Calculated properties

crystal, symmetry, functional, reflectance (450 nm) [%], reflectance (550 nm) [%], reflectance (633 nm) [%], reflectance (650 nm) [%]
Zr3Co, "Pnma, no. 62", DFT (r2SCAN), 55, 58, 57, 58
Sr2Au3InAl4, "P-4m2, no. 115", DFT (r2SCAN), 50, 60, 63, 63
La2PtZn2, "C2/m, no. 12", DFT (r2SCAN), 46, 56, 67, 68
Ba4IrI2Br, "P2/m, no. 10", r²SCAN+rVV10, 28, 23, 19, 18
La6Pt13Al4, "Im-3m, no. 229", DFT (r2SCAN), 41, 49, 58, 57
Cu2Zn5, C2/c, DFT (r2SCAN), 65, 55, 45, 53
V2PdC, "R-3m, no. 166", DFT (r2SCAN), 57, 55, 62, 62
LaAgIn, P-62m, DFT (r2SCAN), 50, 59, 60, 60
Zr3IrGa5, "P-62m, no. 189", DFT (r2SCAN), 50, 52, 52, 52
Sc2Ni5AlB2, "P4/mbm, no. 127", DFT (r2SCAN), 39, 42, 48, 49
Y6GeSb3Se2, "C2/m, no. 12", r²SCAN+rVV10, 35, 36, 37, 38
Sc2CoAl8, "P4/mmm, no. 123", DFT (r2SCAN), 56, 57, 55, 54
Y3RhCu2, "P-3m1, no. 164", DFT (r2SCAN), 37, 40, 51, 54
HfCuAl2, Cmcm, DFT (r2SCAN), 48, 46, 52, 53
AgPdO3, "Cmmm, no. 65", DFT (r2SCAN), 42, 42, 37, 37
ScV4Mn5, P4/mmm, DFT (r2SCAN), 46, 46, 48, 49